Calculated properties

With PET-MAD-S 1.6 (machine-learned potential), we obtain for RhGe (Pnma) a unit-cell volume (8 atoms) of 122.2 Å³.

With hybrid DFT (HSE06), we obtain for Ba₂CaMoO₆ (C2/m) a volume of the unit cell of 293.3 Å³ and a number of formula units Z of 2.

Calculations on Fe₅Ni (Cmmm) with DFT (PBE) yield a unit-cell volume (Z = 2) of 141.4 Å³.

Calculations on Ca₂Pt₃AgZn₄ (P-4m2) with DFT (r2SCAN) yield a unit-cell volume of 186.6 Å³ and a number of formula units Z of 1.